Simulation summary

HSE06+D3 gives ZrS2Br2 (No. 12) (+1% biaxial strain in the (001) plane) a longest S–X distance (X = first-shell neighbor) of 2.038 Å and an ε_⊥ (normal to the (001) plane) of -0.505 %.